DFT results

[r2SCAN] hexagonal PuGa2(0001) (#191), terminated by Pu over 2 Ga and, on the other side, terminated by 2 Ga over Pu: mean surface excess energy per unit area = 1.07 J m-2, mean surface stress (f_xx + f_yy)/2 (tension positive) = 0.8 N/m
[r2SCAN] orthorhombic Pd5Cu (#65): shear modulus G = 53.2 GPa, modulus of elasticity in tension = 145 GPa, Poisson's coefficient ν = 0.36, density = 11.4 g/cm3, bulk modulus B = 177 GPa, universal anisotropy = 1.3
[r2SCAN] tetragonal LaNi2SbP (#129): resistivity–mean free path product along the worst axis = 47.9 ×10⁻¹⁶ Ω m²
[r²SCAN+U] orthorhombic Ra2La4CuPtO10 (#65): hull distance = 0.0 meV atom⁻¹, density = 8.32 g/cm3, E_form (SOC) = -2.939 eV per atom
[HSE06] ScCuRhSi2 (I-4m2) (remark: without LO-TO splitting): highest phonon wavenumber at q = 0 (without LO–TO splitting) = 488 cm^-1
[r²SCAN+rVV10] amorphous Si-C (38 at.% C, balance Si, 2.555 g/cm3) (remark: a learned potential made the glass; this method failed its lab check; its conductivities tend to be low): thermal conductivity (Allen-Feldman, 300 K) = 0.957 W/(m·K), heat diffusivity at 300 K = 0.495 mm²/s
[r²SCAN+rVV10] monoclinic SnSbTe3 (#11): plasma energy = 2.95 eV, Fermi-surface rms average of v_F = 4.90 ×10⁵ m/s, ρ·λ = 29.5 ×10⁻¹⁶ Ω m², minimum plasma frequency = 2.82 eV, highest plasma frequency ω_p in any direction = 3.15 eV, resistivity scaling figure of merit ρλ for the best axis = 26.9 ×10⁻¹⁶ Ω m²
[PBEsol+DMFT] tetragonal HfNbAu(100) (#129), 8.5 Å film: calculated band gap E_g = 0.00 eV
[r²SCAN with HSE06 band edges] AlSb(110) covered by TaC (remark: this method failed a lab check: a barrier's change between two contacts on one III–V crystal; this method failed a lab check: a barrier's change between two nitrides or other such compounds on Si or Ge): Φ_Bn = 0.871 eV, Φ_Bp = 0.700 eV
[r2SCAN] Ba2AgIn3 (Cm): elastic constant C46 = 6.2 GPa
[r²SCAN+rVV10] orthorhombic KTa3O8 (#63): calculated band gap E_g = 3.68 eV
[r2SCAN] triclinic Li6Pt2O7 (#2): density-of-states mass of conduction electrons = 11 mₑ, effective density of states at the conduction band edge at 300 K = 9.2e+20 per cm³, energy difference between the first and second conduction bands = 0.70 eV, hole effective mass = 5.4 mₑ, density of states effective mass of holes = 7.2 mₑ, N_V (300 K) = 4.9e+20 per cm³
[HSE06 with spin–orbit coupling] antiperovskite Li3OBr, conduction-band electrons: S at carrier concentration 1e+18 cm⁻³ and T = 900 K = -648 uV/K, S at carrier concentration 1e+19 cm⁻³ and T = 900 K = -450 uV/K, S at carrier concentration 1e+20 cm⁻³ and T = 900 K = -258 uV/K, S at carrier concentration 1e+21 cm⁻³ and T = 900 K = -104 uV/K
[r²SCAN with HSE06 band edges] beta-AgVO3 (Cm), interstitial O, in equilibrium with the phases into which the crystal would decompose: energy of defect formation with the Fermi level at the gap centre = 1.92 eV
[r²SCAN+U+rVV10] triclinic KMnBr5 (#2): N_V (300 K) = 2.7e+20 per cm³, valence-band separation E_v1 − E_v2 within the VBM spin channel = 0.00 eV, E_VBM − E_VBM(opposite spin) = 0.01 eV
[r²SCAN+rVV10] monoclinic Ag2ZnSiO4(010)/orthorhombic BaI2(101): ideal work of separation = 0.831 J m-2, smallest cross-interface atomic separation = 2.49 Å, interface dipole (ID) = -1.17 eV
[r2SCAN] tetragonal CaRh4As3 (#123): perceptual lightness L* = 79, a* value = 0.00, CIELAB yellow-blue coordinate b* = 6, colour coordinate C* (CIELAB) = 6
[PET-OMat-S (machine-learned potential)] tetragonal RuNiAu2 (#99): Voigt–Reuss–Hill shear modulus = 45.46 GPa, E_Hill = 125.1 GPa, elastic modulus C11 = 270.6 GPa, elastic modulus C12 = 122.0 GPa, elastic modulus C13 = 139.0 GPa, elastic modulus C33 = 190.3 GPa
[r2SCAN] NaCa6Mn7Te14 (P-3): shear modulus G = 20 GPa, modulus of elasticity in tension = 53 GPa
[r2SCAN] trigonal Sc2GaF9 (#164): electron polaron coupling constant α = 13.4, dimensionless Fröhlich hole–phonon coupling constant = 10.3, average longitudinal optical (LO) phonon energy = 64 meV
[SevenNet-0 (machine-learned potential)] rhombohedral Ba3Lu4O9 (#155): Voigt–Reuss–Hill shear modulus = 54.61 GPa, E_Hill = 140.3 GPa, elastic modulus C11 = 197.1 GPa, elastic modulus C12 = 80.71 GPa, elastic modulus C13 = 51.06 GPa, elastic modulus C33 = 215.2 GPa
[r2SCAN] monoclinic Au3O2(CO3)2 (#14): asymmetry parameter η of the C EFG tensor = 0.17
[HSE06] kesterite-type Cu2ZnGeTe4, at 1.5 GPa: calculated minimum direct band gap = 0.802 eV
[HSE06] tetragonal NbAs (#109), +1.2% biaxial strain in the (100) plane: strain energy per atom = 4.839 meV atom⁻¹, mean biaxial stress (tension positive) = 3.218 GPa